## Co₂AlSi [Fm-3m]
r2SCAN, quasi-harmonic to first order, at constant pressure, with the electrons' part, if any results
heat capacity at constant pressure at 300 K (r2SCAN): 88.0 J/(mol K)

## Y₃Cu₃Sb₄ [I-43d]
r2SCAN, quasi-harmonic to first order, at constant pressure, with the electrons' part, if any results
heat capacity at constant pressure at 300 K (r2SCAN): 246 J/(mol K)

## ZnNi₂F₆ [P4₂/mnm]
r2SCAN, quasi-harmonic to first order, at constant pressure results
heat capacity at constant pressure at 300 K (r2SCAN): 191.7 J/(mol K)

## Y3Au3Sb4 [I-43d]
r2SCAN, quasi-harmonic to first order, at constant pressure, with the electrons' part, if any results
heat capacity at constant pressure at 300 K (r2SCAN): 249 J/(mol K)